r²SCAN with spin-orbit coupling in second variation run on Mn₂CoGa₃ (space group P4/mmm) finished: orbital magnetic moment of the most magnetic atom (r2SCAN) = 0.006 Bohr magnetons